Computed values

Crystal	Space group	Case	Functional	Remark	Specific surface energy [J m-2]
BiMgO(AsO₄)	P1̄	(1 0 0) slab, outermost layer BiO, subsurface O	r2SCAN	-	0.6
BaSi	Pnma	(010) surface, 6.1 Å film	HSE06	doubtful: it includes the strain energy of another functional's geometry	0.6
(1 3 0) MgTa₂N₄ surface	Cmcm	outermost layer N, subsurface Mg	r2SCAN	-	1.5
(101̄0) TbPtIn surface	P6̄2m	outermost layer Tb, subsurface Pt	r2SCAN	-	1.4
Mg3Se2S	Cmc21	(110) surface	r2SCAN	-	0.6
C17H23	P-3	(0001) surface	r²SCAN+rVV10	perhaps lowered by a distortion	0.1
Sc3B3N	C2/m	(201) surface	PBEsol	-	2.0
Li2Si2O5	Ccc2	(010) surface	r2SCAN	-	0.5
(0 0 1) Li₂Be₄SiP₂ surface	I4/mmm	-	r2SCAN	-	0.4
(0 1 0) Pd₄Au₃ surface	Immm	3.9 Å thick film	r2SCAN	-	1.5
(101̄4) UNbC₂ surface	R3̄m	-	PBEsol	-	1.9
FeAsSe	P21/c	(010) surface, 14.5 Å film	HSE06	doubtful: it includes the strain energy of another functional's geometry	1.1
MoPd7	C2/m	(001) surface	r2SCAN	-	1.8
(202̄1) HfNiAl surface	P6̄2m	spin-unpolarized	r2SCAN	-	2.2
(415̄0) barium hexafluorostannate surface	R3̄	-	r2SCAN	-	0.3
(0 1 5) Pd₄Ag₃ surface	Immm	-	r2SCAN	-	1.4